Computed values

| compound | space group | method | smallest principal electron effective mass [mₑ] | n-type DOS effective mass [mₑ] | electron effective density of states (Nc) at 300 K [cm⁻³] | effective mass of holes [mₑ] | minimum hole effective mass over all directions [mₑ] | largest eigenvalue of the hole effective mass tensor [mₑ] |
|---|---|---|---|---|---|---|---|---|
| Ir<sub>6</sub>Ba<sub>7</sub>O<sub>19</sub> | C2/m, no. 12 | DFT-HSE06 | 3.9 | 11 | 9.2e+20 | 3.5 | 2.1 | 14 |